Simulation summary

formula	functional	conduction-band edge of Si0.8125Ge0.1875 above that of Si0.75Ge0.25 [eV]	valence-band edge of Si0.75Ge0.25 above that of Si0.8125Ge0.1875 [eV]	calculated energy gap of Si0.75Ge0.25 [eV]	calculated energy gap of Si0.8125Ge0.1875 [eV]
Si0.75Ge0.25/Si0.8125Ge0.1875 heterojunction on a (001) Si substrate	HSE06+SOC	-0.0219	0.0669	0.935	0.980